Calculated properties

K₃H₅P₄O₁₄ (100) (No. 15), terminated by a half-occupied layer of H over O / r2SCAN / Δz of surface H (positive away from the slab center) -0.67 Å